Calculated properties

Formula; Space group; Case; Functional; Remark; Result
Sc3PS2; Immm; -; r²SCAN; -; computed band gap 0.0 eV
NbCa2Li3O6; C2/m, No. 12; -; r²SCAN; -; "energy above hull 48 meV/atom; cohesive energy 5.48 eV/atom; density 3.52 g/cm³"
AlTaHf2; P4/mmm, No. 123; -; r²SCAN; -; "plasma frequency 3.93 eV; rms Fermi velocity 3.57 ×10⁵ m/s; resistivity times mean free path 12.5 ×10⁻¹⁶ Ω m²; lowest plasma frequency 3.55 eV; highest plasma frequency 4.59 eV; resistivity times mean free path along best axis 9.15 ×10⁻¹⁶ Ω m²"
AmTc2O8; P-3m1; -; r2SCAN+rVV10; -; "mean Bader charge (Am) 2.14 e; mean Bader charge (Tc) 2.55 e; mean Bader charge (O) -0.90 e"
AlGa3Ni4La2; P-4m2, No. 115; -; r²SCAN; -; "plasma frequency 3.93 eV; rms Fermi velocity 3.85 ×10⁵ m/s; resistivity times mean free path 13.0 ×10⁻¹⁶ Ω m²; lowest plasma frequency 2.75 eV; highest plasma frequency 4.40 eV; resistivity times mean free path along best axis 10.4 ×10⁻¹⁶ Ω m²"
Mg2Ba2AsPH2; P31m, No. 157; -; DD-RSH-CAM; -; computed band gap 2.7 eV
GaAg2Ca4; R-3m, No. 166; -; r²SCAN; -; "absorption of a small sphere in water (400 to 700 nm) 44 μm²/μm³; absorption of a small sphere in water (700 to 1350 nm) 4.3 μm²/μm³"
MgPbLi2O4; I-4m2, No. 119; -; HSE; -; "computed least direct gap 3.11 eV; computed band gap with spin-orbit coupling 2.53 eV; computed least direct gap with spin-orbit coupling 3.13 eV"
NdBi2O4I; P4/mmm; -; r2SCAN with HSE06 band edges; -; "p type limit above valence band 0.45 eV; n type limit below conduction band -0.14 eV"
C16H14CdN2O6; C2/c, No. 15; -; r2SCAN+rVV10; -; "gap slope with pressure -131 meV/GPa; computed gap slope with log volume 2.25 eV; computed least direct gap slope with log volume 2.61 eV; hydrostatic bulk modulus 17.2 GPa"
Co2CuIn; P4/mmm; -; GGA-PBEsol; doubtful: it relaxed to a cell whose proportions differ from the given one's by over 8%; net moment 0.6 μB/atom
Np3U2O10; P-1, No. 2; -; r2SCAN+U; -; "nearest neighbours (Np–O) 2.28 Å; nearest neighbours (U–O) 2.29 Å"
Al3Te4; R-3m; -; r2SCAN+rVV10; -; "width of hyperbolic range 0.58 eV; mean interband ε2 from 800 to 2500 nm 6.8"
half-Heusler CoZrSb; -; -; r2SCAN, corrected for spin-orbit coupling; -; computed least direct gap 1.90 eV
Al3PdHf2; P6_3/mmc, No. 194; -; r²SCAN; -; bulk modulus 140 GPa
IrCaO3; P6_322, No. 182; (11-20) surface plane, top layer O, then 2 O; r²SCAN; -; work function 4.5 eV